r2SCAN+rVV10 shifted to the HSE06 gap run on RbBr2F [P4/mmm] finished: calculated absorption threshold measured from the band-gap energy = 1.26 eV, E_onset (direct absorption, α = 10/μm) = 4.08 eV, direct absorption coefficient at 589 nm = 0.00 per μm
r2SCAN+rVV10 run on C14H11Cl2NO [Cc] finished: absolute value of eQV_zz/h at the nitrogen nucleus = 3.46 MHz, highest NQR transition frequency for N = 2.91 MHz
r²SCAN run on PdPtNi4B2 [Amm2], +1.6% biaxial strain in the (001) plane, other dimensions held finished: calculated band-gap energy = 0.00 eV
r²SCAN run on Pb2AlTaO6 [Fm-3m] finished: V/N = 12.1 Å3/atom